Computed values

* BaBi2B2O7 in R32: AM05 cell volume (hexagonal axes) 523.3 Å³, number of formula units Z 3
* Ba5O(PO4)3 in P63/m: r²SCAN volume of the unit cell 704.8 Å³, number of atoms in the cell 42, volume per atom 16.78 Å³
* 2H-SiC: PBE cell volume V (Z = 2) 42.21 Å³, volume per atom 10.55 Å³
* RhPt5 in P2/m: PET-OMAD-S (machine-learned potential) unit cell volume 88.42 Å³, number of formula units Z 1